Calculated properties

r²SCAN gives YPtAl₃ (P2₁/m, No. 11) a formation energy from the elements of -0.9 eV/atom.

TPSS predicts that LiBeP (P63/mmc) has a formation energy from the elements of -0.1 eV/atom.